DFT results

[r2SCAN+rVV10] Cs2TmNpSe4 in P2/m: hole effective mass along the b axis = 0.30 m0, hole eff. mass (16° from [101]) = 7.6 m0, hole eff. mass (6° from [10−1]) = 25 m0
[PET-OMat-S (machine-learned potential)] Zr2Mn2GaGeC2 in P3m1, 2 + 2 superlattice: polycrystalline shear modulus in the Voigt-Reuss-Hill approximation = 77.58 GPa, Hill-averaged Young's modulus = 195.8 GPa, νH = 0.262, longitudinal wave velocity of the polycrystalline aggregate = 5.922 km/s, transverse wave speed cT in a polycrystalline solid = 3.362 km/s, Debye temperature ΘD from the average sound velocity = 463.1 K
[HSE12s] VInSbF6 in P3, +2% biaxial strain in the (0001) plane: magnetization M = 0.3 μ_B/atom
[r2SCAN] Na3Th2PuN6 in C2/m: energy above the convex hull = 59 meV per atom, cohesive energy of the solid = 4.95 eV/atom, D_calc = 7.49 g/cm³, ΔEf with SOC = -1.077 eV/atom